{"formula": "MgYCu2(110) surface", "sg": "Fm-3m", "case": "7.0 Å thick film", "xc": "r²SCAN", "surface energy [J/m²]": 1.2}
{"formula": "BaIrS2", "sg": "Cmcm", "xc": "HSE12+SOC", "calculated bandgap [eV]": 0.0}